{"compound": "CaBi2PtO6", "space_group": "R3, No. 146", "method": "r2SCAN shifted to the HSE06 gap", "refractive index extrapolated to infinite wavelength": 2.42, "ion-clamped dielectric constant": 5.86, "refractive index at 589 nm": 2.55, "zero-frequency electronic birefringence Δn(0)": 0.041, "birefringence Δn at 589 nm": 0.052, "V-number": 13}